When monoclinic CuSi3Y [P2/m] is calculated with DFT (PBEsol), the unit cell volume is 166.4 Å³ and the number of atoms in the cell is 10. When K2Zn5Sb4 [I-42m] is calculated with r2SCAN meta-GGA, the volume of the conventional unit cell is 567.6 Å³, the number of formula units Z is 2 and the volume per atom is 25.80 Å³.